Simulation summary

- ordered Mg0.5Cd0.5S (No. 115): py-sc-fermi, on r²SCAN's energies with HSE06's band edges EF − EV at 700 K 1.29 eV, log10 of the free hole concentration in cm⁻³ at 700 K 11.2